Calculated properties

[SevenNet-0 (machine-learned potential)] hexagonal InCo2Sb (P-6m2, hexagonal) (remark: doubtful: it relaxed to a cell whose proportions differ from the given one's by over 8%): cell volume V (Z = 1) = 68.85 Å³
[r²SCAN] hexagonal Sc2Zn6Ge3 (P-62m, hexagonal): conventional cell volume = 184.8 Å³, number of formula units Z = 1
[GGA-PBEsol] hexagonal Zr6RuIn2 (P-62m, hexagonal): conventional cell volume (Z = 1) = 190.6 Å³
[rVV10] CuRhF4 (Cmmm): unit cell volume = 151.9 Å³, number of atoms in the cell = 12
[r²SCAN] triclinic CaCoCrVSe6 (P1, triclinic): unit cell volume (70 atoms) = 1497 Å³, volume per atom = 21.39 Å³
[vdW-DF] In3Ga3P4Sb2 (Cm): cell volume V = 678.1 Å³, number of atoms in the cell = 24, volume per atom = 28.25 Å³
[r²SCAN] triclinic Zr4Ti3GeO16 (P1, triclinic): unit cell volume = 259.0 Å³, number of atoms in the cell = 24, volume per atom = 10.79 Å³
[r²SCAN] Mn4IrCu3 (P4mm): unit cell volume (Z = 1) = 105.6 Å³
[r²SCAN] orthorhombic SrAuGa (Imm2, orthorhombic): unit-cell volume (Z = 4) = 286.6 Å³, volume per atom = 23.88 Å³
[PW91] zinc-blende ZnSe: volume of the unit cell (Z = 4) = 186.9 Å³
[PBE+U] K2Fe2O3 (I213): cell volume V = 588.6 Å³, number of formula units Z = 4
[r²SCAN] Er3InS6 (Pnnm): unit cell volume = 833.2 Å³, number of formula units Z = 4
[PET-OMat-S+D3(BJ) (machine-learned potential)] Ga2TeSe (P-3m1): unit cell volume (8 atoms) = 218.0 Å³, volume per atom = 27.25 Å³
[r²SCAN] tetragonal TlHgF2 (I4/mmm, tetragonal): unit cell volume (16 atoms) = 317.6 Å³
[HSE06] tetragonal TaNb2Mo3 (P4/mmm, tetragonal): unit-cell volume (6 atoms) = 98.76 Å³
[r²SCAN+rVV10] monoclinic Y6ScAlN8 (P2/m, monoclinic): conventional cell volume (16 atoms) = 214.6 Å³, volume per atom = 13.41 Å³
[PET-OMAD-S (machine-learned potential)] monoclinic RbTlHgS2 (P2/c, monoclinic): unit cell volume (Z = 2) = 328.2 Å³, volume per atom = 32.82 Å³
[r²SCAN+rVV10] Pb2(IO3)F3 (C2/m): volume of the conventional unit cell = 625.7 Å³, number of atoms in the cell = 36
[r²SCAN] rhombohedral NiAu5Sn6 (R-3, rhombohedral): unit cell volume (hexagonal axes) = 787.8 Å³, number of atoms in the cell = 36
[r²SCAN] orthorhombic Sc3Au3ZnSn2 (Amm2, orthorhombic): cell volume V = 358.8 Å³, number of atoms in the cell = 18
[LDA] PdNiSi2 (P21/m): volume of the conventional unit cell (Z = 2) = 103.5 Å³
[vdW-DF3-opt1] tetragonal NbF4 (I4/mmm, tetragonal): conventional cell volume (Z = 2) = 129.1 Å³, volume per atom = 12.91 Å³
[PBE+D3(BJ)] orthorhombic HfZrTi2Se8 (Pmm2, orthorhombic): unit cell volume = 287.6 Å³, number of formula units Z = 1
[optB88-vdW] Au2ZnSnS4 (I-42m): cell volume V (Z = 2) = 371.8 Å³
[revTPSS] orthorhombic Sn4SSeTe2 (Cmmm, orthorhombic): cell volume = 460.6 Å³, number of atoms in the cell = 16
[MEAM (force field)] tetragonal FeCo2Ni (P4mm, tetragonal): cell volume = 45.05 Å³, number of formula units Z = 1
[GGA-PBEsol] AgBGeO4 (I-4): cell volume (Z = 2) = 165.7 Å³, volume per atom = 11.84 Å³
[mBEEF] rhombohedral Ir4P4TeSe3 (R3, rhombohedral): volume of the conventional unit cell (hexagonal axes) = 595.5 Å³, number of formula units Z = 3
[r²SCAN] monoclinic Ba5BiSbO2 (Cm, monoclinic): conventional cell volume (18 atoms) = 623.1 Å³
[r²SCAN+U] triclinic Rb2ZnPu3O12 (P-1, triclinic): unit cell volume = 308.0 Å³, number of atoms in the cell = 18
[PET-OMat-S (machine-learned potential)] rhombohedral In2PN (R3m, rhombohedral): unit-cell volume (hexagonal axes, Z = 3) = 252.4 Å³
[PET-OMAD-S (machine-learned potential)] hexagonal V4CP2 (P-62m, hexagonal): unit cell volume (21 atoms) = 240.6 Å³